{"compound": "BeCd₂ZnTe₄", "space_group": "R3m", "system": "+1% biaxial strain in the (0001) plane", "method": "HSE06", "remark": "without LO-TO splitting", "highest zone-center phonon frequency [cm⁻¹]": 470}
{"compound": "Ba2InZrO6", "space_group": "Fm-3m", "method": "r2SCAN", "states at the Fermi level per eV per atom of its element (Ba 5d)": 0.034, "states at the Fermi level per eV per atom of its element (In 5s)": 0.001, "states at the Fermi level per eV per atom of its element (In 5p)": 0.013, "states at the Fermi level per eV per atom of its element (Zr 4d)": 0.016, "states at the Fermi level per eV per atom of its element (O 2p)": 0.89}
{"compound": "NaPt₂Ga₂", "space_group": "P4/mbm", "method": "r2SCAN", "states at the Fermi level per eV per atom of its element (Pt 5d)": 0.22, "states at the Fermi level per eV per atom of its element (Ga 4s)": 0.039, "states at the Fermi level per eV per atom of its element (Ga 4p)": 0.29}
{"compound": "Sc₆SiTe₅", "space_group": "C2/m", "method": "r2SCAN", "nearest neighbours (Sc–Si) [Å]": 2.62, "nearest neighbours (Sc–Te) [Å]": 2.92}
{"compound": "MgGaAs", "space_group": "C2", "system": "(001) face, 7.5 Å film", "method": "r2SCAN", "surface energy [J/m²]": 0.3}
{"compound": "Ag6TaNbS8", "space_group": "P-4m2", "method": "r²SCAN+rVV10", "vibrational free energy (50 K) [meV/atom]": 33, "vibrational free energy (100 K) [meV/atom]": 27, "vibrational free energy (200 K) [meV/atom]": 5, "vibrational free energy (298 K) [meV/atom]": -28, "vibrational free energy (600 K) [meV/atom]": -171, "vibrational free energy (1000 K) [meV/atom]": -419}
{"compound": "Ca2V3O8", "space_group": "C2/m", "system": "at 600 K", "method": "r²SCAN+U", "cubic forces at classical thermal displacements percent of harmonic": 21, "four phonon percent of heat carrying phonons scattering": 9, "tunnelling percent of conductivity": 26}
{"compound": "Sr4Ge5Si2", "space_group": "P2/m", "method": "r2SCAN", "elastic constant (C46) [GPa]": -1.2}
{"compound": "CuCoAlO₄", "space_group": "P4₁", "method": "r²SCAN+U", "electrons per atom (filled shells, O 2p)": 5.1, "band centre from the valence band top (filled shells, O 2p) [eV]": -3.32}
{"compound": "YNiPuO₆", "space_group": "P3̄1c", "method": "r²SCAN+U shifted to the HSE06 gap", "calculated onset above band gap [eV]": 0.06, "onset of direct absorption at 10 per μm [eV]": 2.87, "direct absorption at 589 nm [per μm]": 0.00, "efficiency of an ideal solar cell 0.5 μm thick by direct absorption [%]": 8.1}
{"compound": "P4/mmm NbRu(111) on Pnma MoO3(100)", "method": "r²SCAN+rVV10", "shortest distance across [Å]": 2.01, "interface dipole [eV]": -3.05}
{"compound": "Mg2Rh2In3", "space_group": "C2/m", "method": "r2SCAN", "states at the Fermi level per eV per atom of its element (Rh 4d)": 0.42, "states at the Fermi level per eV per atom of its element (In 5s)": 0.059, "states at the Fermi level per eV per atom of its element (In 5p)": 0.36}
{"compound": "lithium scandium bromide (Li₃ScBr₆)", "space_group": "C2", "method": "r²SCAN+rVV10", "field gradient Vzz (Sc) [×10²¹ V/m²]": -0.41, "field gradient's asymmetry (Sc)": 0.19, "quadrupole coupling size (Sc) [MHz]": 2.17, "highest NQR line (Sc) [MHz]": 0.463}
{"compound": "Zr₂Ti₂IrCu", "space_group": "P4/mmm", "system": "1 + 1 superlattice", "method": "LDA", "density of states within about 0.4 eV of the Fermi level [states/eV per atom]": 0.744}
{"compound": "monoclinic zirconium oxide", "space_group": "P2₁/c", "system": "substitutional Si impurity at the Zr site next to a substitutional Si impurity at the Zr site", "method": "r2SCAN", "remark": "some electrons of Si_Zr–Si_Zr(-2) may be the host's own; a level of Si_Zr–Si_Zr may be missing", "transition level above valence band (0/-2) [eV]": 4.05}
{"compound": "Fe(BF₄)F", "space_group": "C2/c", "method": "r²SCAN+U", "energy above hull [meV/atom]": 5, "density [g/cm³]": 2.93}
{"compound": "Ag₂Cu₂F₇", "space_group": "Fd3̄m", "method": "r2SCAN", "net magnetic moment [μB per atom]": 0.3}
{"compound": "Fe2VO5", "space_group": "C2/c", "method": "r²SCANh", "volume [Å³ per atom]": 12}
{"compound": "LiThAlSi2", "space_group": "I-4m2", "method": "r2SCAN", "resistivity times mean free path along worst axis [×10⁻¹⁶ Ω m²]": 25.1}
{"compound": "CuBSSe", "space_group": "I2₁2₁2₁", "method": "r2SCAN", "remark": "without LO-TO splitting", "highest zone-center phonon frequency [cm⁻¹]": 632}
{"compound": "zircon-type scandium vanadate", "space_group": "I4₁/amd", "system": "(100) face", "method": "r2SCAN", "surface energy [J/m²]": 0.6}
{"compound": "Sr₂ZnAsN", "space_group": "P2₁/m", "method": "r2SCAN", "formation energy [eV per atom]": -1.0}
{"compound": "K2Sb2TeSe3", "space_group": "P1", "system": "on the lattice of Rb2Sb2TeSe3", "method": "HSE06", "calculated smallest direct gap [eV]": 2.102}
{"compound": "ZrNi₄Pd", "space_group": "F4̄3m", "method": "r2SCAN", "site moments (Zr) [μB]": -0.10, "site moments (Ni) [μB]": 0.38, "site moments (Pd) [μB]": 0.04}